MgPa3Rb3S8 in R-3m by r2SCAN+rVV10 -> Fermi-level density of states 0.50 per eV per atom
Ti2Pt2SnSi in Pm, As on Si's site, site 1b at 0.62 0.5 0.37, in the growth that favours it most by r2SCAN with HSE06 band edges (remark: further charges may be stable) -> defect formation energy of the +1 charge state for E_F at the valence band edge -0.69 eV, defect formation energy of the 0 charge state for E_F at the valence band edge 0.73 eV
ordered Na0.5Li2.5Sn2 in R3m by DFT-r2SCAN -> Drude plasma energy ħΩ_p 2.72 eV, √⟨v_F²⟩ 5.16 ×10⁵ m/s, resistivity–mean free path product (ρλ) 36.8 ×10⁻¹⁶ Ω m², lowest free-carrier plasma energy 2.45 eV, maximum plasma energy ħω_p 2.84 eV, ρ_0λ along the best axis 36.0 ×10⁻¹⁶ Ω m²
Mg2O4Pd in Cmmm by r2SCAN shifted to the HSE06 gap -> refractive index along the a axis at 589 nm 2.14, real part of the refractive index for E ∥ b at 589 nm 2.23, RI at 589 nm (along c) 2.40